A15 PdTi3 by r²SCAN → unit cell volume (Z = 2) 128.1 Å³, volume per atom 16.01 Å³
zinc-blende GeSn by PET-OMat-S (machine-learned potential) → conventional cell volume (8 atoms) 240.0 Å³, volume per atom 30.00 Å³
Ge3S4Sn (#6) by LDA → unit-cell volume (8 atoms) 160.5 Å³
BaSrScTaO6 (P42/mmc) by MACE-MPA-0 (machine-learned potential) → cell volume V 280.5 Å³, number of atoms in the cell 20
YScGe2O7 (C2) by SevenNet-l3i5 (machine-learned potential) → unit cell volume 297.5 Å³, number of formula units Z 2, volume per atom 13.52 Å³
CdMgTe4Zn2 (#156) by HSE12 → unit cell volume 252.1 Å³, number of formula units Z 1
Co7Mo3W3 (#160) by PBEsol → volume of the unit cell (hexagonal axes) 481.2 Å³, number of atoms in the cell 39, volume per atom 12.34 Å³
Ge2Ti2VZr (#115) by LDA → unit-cell volume 94.98 Å³, number of atoms in the cell 6
AlCHf3 (#63) by PBEsol → cell volume V 339.4 Å³, number of formula units Z 4
PtGe (P4/nmm) by r²SCAN → conventional cell volume 64.21 Å³, number of atoms in the cell 4
BaLaGa2O6 (Fm-3m) by LDA → volume of the unit cell (40 atoms) 480.0 Å³
C10H12IN3O6S (#11) by r2SCAN+rVV10 → unit cell volume 658.0 Å³, number of formula units Z 2, volume per atom 9.970 Å³
Br2Cl4K2Mo (#12) by HISS → cell volume (18 atoms) 532.2 Å³, volume per atom 29.57 Å³
As2LaLi3 (#164) by r²SCAN → unit cell volume (6 atoms) 115.6 Å³
L12 Rh3Ti by r²SCAN → unit cell volume (4 atoms) 55.97 Å³
MgNaP (#62) by r²SCAN → volume of the unit cell 239.3 Å³, number of atoms in the cell 12
BaCaCu2Ga2 (#164) by r²SCAN → unit-cell volume (6 atoms) 139.0 Å³
Ba3O8Si2Sn (#164) by r²SCAN → conventional cell volume (14 atoms) 223.3 Å³, volume per atom 15.95 Å³
Ca2MgS3 (#71) by SevenNet-l3i5 (machine-learned potential) → conventional cell volume (12 atoms) 259.0 Å³, volume per atom 21.58 Å³
Sc4GeSi2Te (Cmcm) by r2SCAN+rVV10 → volume of the conventional unit cell (Z = 4) 641.3 Å³
Tl3ClBr2 (Immm) by r²SCAN → cell volume 431.7 Å³, number of formula units Z 2
Br6Cu2Sn (#148) by HSE06+D3 → unit cell volume (hexagonal axes, 27 atoms) 772.7 Å³
Ag2O2Sr (#141) by SevenNet-l3i5 (machine-learned potential) → cell volume 352.2 Å³, number of atoms in the cell 20
N3Sb12TeTiZr19 (#149) by r²SCAN → unit-cell volume (Z = 1) 740.5 Å³, volume per atom 20.57 Å³